DFT results

Q: What does the RPA on formation and cohesion (on r2SCAN's orbitals) give for SnGa₂MgN₄ [I4̄2m] (remark: from white Sn)?
A: The formation energy by the RPA is -0.527 eV per atom.